{"compound": "monoclinic sodium antimonide NaSb", "space_group": "P2_1/c", "system": "holes", "method": "HSE06 + spin-orbit coupling", "S (600 K, doping 1e+18 cm⁻³) [μV/K]": 655, "S (600 K, doping 1e+19 cm⁻³) [μV/K]": 459, "S (600 K, doping 1e+20 cm⁻³) [μV/K]": 267, "S (600 K, doping 1e+21 cm⁻³) [μV/K]": 100}
{"compound": "tetragonal AgInGeTe4", "space_group": "I-4", "system": "electrons", "method": "HSE06 + spin-orbit coupling", "S (600 K, doping 1e+18 cm⁻³) [μV/K]": -577, "S (600 K, doping 1e+19 cm⁻³) [μV/K]": -382, "S (600 K, doping 1e+20 cm⁻³) [μV/K]": -209, "S (600 K, doping 1e+21 cm⁻³) [μV/K]": -86}
{"compound": "cubic cadmium zinc telluride Cd7ZnTe8", "space_group": "F-43m", "system": "holes", "method": "r²SCAN + spin-orbit coupling", "remark": "The undoped crystal's own electrons and holes change the coefficient by 10 μV/K or more up to 10¹⁸ per cm³ at 900 K, and the second set's often at heavier doping and lower temperature too. Those values hang on the gap, and on giving electrons and holes the same relaxation time. r2SCAN usually makes a gap too narrow. HSE06 gives these bands a gap of 1.32 eV", "S (600 K, doping 1e+18 cm⁻³) [μV/K]": 567, "S (600 K, doping 1e+19 cm⁻³) [μV/K]": 370, "S (600 K, doping 1e+20 cm⁻³) [μV/K]": 184, "S (600 K, doping 1e+21 cm⁻³) [μV/K]": 57}
{"compound": "triclinic WSb2O6", "space_group": "P-1", "system": "electrons", "method": "r²SCAN + spin-orbit coupling", "S (600 K, doping 1e+18 cm⁻³) [μV/K]": -591, "S (600 K, doping 1e+19 cm⁻³) [μV/K]": -392, "S (600 K, doping 1e+20 cm⁻³) [μV/K]": -195, "S (600 K, doping 1e+21 cm⁻³) [μV/K]": -34}
{"compound": "orthorhombic CuP4N7", "space_group": "Pmn2_1", "system": "holes", "method": "r²SCAN + spin-orbit coupling", "S (600 K, doping 1e+18 cm⁻³) [μV/K]": 780, "S (600 K, doping 1e+19 cm⁻³) [μV/K]": 582, "S (600 K, doping 1e+20 cm⁻³) [μV/K]": 383, "S (600 K, doping 1e+21 cm⁻³) [μV/K]": 180}
{"compound": "monoclinic calcium phosphide (Ca3P2)", "space_group": "C2/m", "system": "holes", "method": "r²SCAN + spin-orbit coupling", "S (600 K, doping 1e+18 cm⁻³) [μV/K]": 698, "S (600 K, doping 1e+19 cm⁻³) [μV/K]": 500, "S (600 K, doping 1e+20 cm⁻³) [μV/K]": 303, "S (600 K, doping 1e+21 cm⁻³) [μV/K]": 121}
{"compound": "tetragonal magnesium cadmium tin phosphide MgCdSn2P4", "space_group": "I-4", "system": "electrons", "method": "HSE06 + spin-orbit coupling", "S (600 K, doping 1e+18 cm⁻³) [μV/K]": -329, "S (600 K, doping 1e+19 cm⁻³) [μV/K]": -152, "S (600 K, doping 1e+20 cm⁻³) [μV/K]": -78}
{"compound": "monoclinic calcium metavanadate (CaV2O6)", "space_group": "C2/m", "system": "electrons", "method": "r²SCAN + spin-orbit coupling", "S (600 K, doping 1e+18 cm⁻³) [μV/K]": -850, "S (600 K, doping 1e+19 cm⁻³) [μV/K]": -652, "S (600 K, doping 1e+20 cm⁻³) [μV/K]": -454, "S (600 K, doping 1e+21 cm⁻³) [μV/K]": -256}
{"compound": "tetragonal magnesium zinc tin arsenide MgZnSn2As4", "space_group": "I-4", "system": "holes", "method": "r²SCAN + spin-orbit coupling", "remark": "The undoped crystal's own electrons and holes change the coefficient by 10 μV/K or more up to 10¹⁹ per cm³ at 900 K, and the second set's often at heavier doping and lower temperature too. Those values hang on the gap, and on giving electrons and holes the same relaxation time. r2SCAN usually makes a gap too narrow. HSE06 gives these bands a gap of 0.93 eV", "S (600 K, doping 1e+18 cm⁻³) [μV/K]": 567, "S (600 K, doping 1e+19 cm⁻³) [μV/K]": 380, "S (600 K, doping 1e+20 cm⁻³) [μV/K]": 201, "S (600 K, doping 1e+21 cm⁻³) [μV/K]": 83}
{"compound": "monoclinic dicopper oxide (Cu2O)", "space_group": "P2_1/m", "system": "electrons", "method": "r²SCAN + spin-orbit coupling", "remark": "The undoped crystal's own electrons and holes change the coefficient by 10 μV/K or more up to 10¹⁹ per cm³ at 300 K, up to 10¹⁹ at 600 K and up to 10²⁰ at 900 K, and the second set's often at heavier doping and lower temperature too. Those values, of which some even have their sign reversed, hang on the overlap, and on giving electrons and holes the same relaxation time. r2SCAN can close a real gap. HSE06 gives these bands a gap of 0.35 eV", "S (600 K, doping 1e+18 cm⁻³) [μV/K]": -7, "S (600 K, doping 1e+19 cm⁻³) [μV/K]": -10, "S (600 K, doping 1e+20 cm⁻³) [μV/K]": -33, "S (600 K, doping 1e+21 cm⁻³) [μV/K]": -59}
{"compound": "monoclinic BiTeO4", "space_group": "Cc", "system": "electrons", "method": "r²SCAN + spin-orbit coupling", "S (600 K, doping 1e+18 cm⁻³) [μV/K]": -667, "S (600 K, doping 1e+19 cm⁻³) [μV/K]": -470, "S (600 K, doping 1e+20 cm⁻³) [μV/K]": -281, "S (600 K, doping 1e+21 cm⁻³) [μV/K]": -118}
{"compound": "tetragonal dysprosium platinum boride DyPt3B", "space_group": "P4mm", "system": "electrons", "method": "HSE", "S (600 K, doping 1e+18 cm⁻³) [μV/K]": 3, "S (600 K, doping 1e+19 cm⁻³) [μV/K]": 2, "S (600 K, doping 1e+20 cm⁻³) [μV/K]": 2, "S (600 K, doping 1e+21 cm⁻³) [μV/K]": -2}